First-principles data

rhombohedral Na8Si7O18 (R-3m) | r²SCAN | hole effective mass in the ab plane 6.8 m₀ | effective mass of holes in the c direction 10 m₀
monoclinic rubidium potassium thallium iodide Rb3KTl2I6 (C2/m) | r2SCAN+rVV10 | hole effective mass at 5 degrees from the direction perpendicular to the bc plane 4.1 m₀ | hole effective mass along the b axis 5.1 m₀ | effective mass of holes at 5° to the c-axis 6.3 m₀
KTe3O6F (R-3) | r²SCAN | hole effective mass in the ab plane 1.7 m₀ | effective mass of holes in the c direction 44 m₀
rhombohedral rubidium cerium samarium sulfide Rb3CeSm3S8 (R-3m) | r2SCAN+rVV10 | hole effective mass in the ab plane 1.0 m₀ | effective mass of holes in the c direction 6.0 m₀
tetragonal NiScON (P4/mmm) | r²SCAN | hole effective mass in the ab plane 0.32 m₀ | effective mass of holes in the c direction 1.9 m₀
monoclinic C12H12CuN2O6 (Cc) | r2SCAN+rVV10 | effective mass of holes in the a direction 19 m₀
monoclinic Li2MgSiO4 (P2_1/c) | r²SCAN | effective mass of holes in the c direction 2.7 m₀ | hole effective mass along the b axis 7.1 m₀ | hole effective mass perpendicular to the bc plane 45 m₀
monoclinic UOIBr2 (C2/m) | r2SCAN+rVV10 | hole effective mass along the b axis 0.46 m₀ | hole mass 10° off the a-axis 34 m₀
triclinic C19H24Cl2N2O9 (P1) | r2SCAN+rVV10 | hole mass 2° off the a-axis 4.6 m₀ | hole effective mass at 24° from the normal to the ac plane 41 m₀ | hole effective mass mh* at 12° to the [01−1] axis 48 m₀
trigonal rubidium lithium rhodium fluoride RbLiRhF6 (P312) | r²SCAN | hole effective mass in the ab plane 17 m₀ | effective mass of holes in the c direction 45 m₀
MnP3O9 (Pccn) | r2SCAN+U | effective mass of holes in the a direction 2.3 m₀ | hole effective mass along the b axis 2.8 m₀
monoclinic lithium lead thorium sulfide Li2PbThS4 (P2/m) | r²SCAN | hole effective mass at 11° from the c* axis 0.44 m₀ | hole effective mass along the b axis 1.1 m₀ | hole mass 11° off the a-axis 3.6 m₀
monoclinic strontium copper tungsten oxide Sr2CuWO6 (C2/m) | r²SCAN | hole effective mass at 3 degrees from the direction perpendicular to the bc plane 0.97 m₀ | hole effective mass along the b axis 6.2 m₀ | effective mass of holes at 3° to the c-axis 6.5 m₀
rhombohedral indium bromide In4Br7 (R-3m) | r2SCAN+rVV10 | hole effective mass in the ab plane 3.7 m₀ | effective mass of holes in the c direction 3.7 m₀
ScNpO4(OH)2 (P-1) | r²SCAN | effective mass of holes at 21° to the c-axis 1.2 m₀ | hole effective mass mh* at 21° to the [1−11] axis 3.7 m₀ | hole effective mass mh* at 13° to the [110] axis 8.4 m₀
BaY2Mo4O16 (C2/c) | r²SCAN | hole effective mass at 7 degrees from the direction perpendicular to the bc plane 4.0 m₀ | effective mass of holes at 7° to the c-axis 8.8 m₀ | hole effective mass along the b axis 16 m₀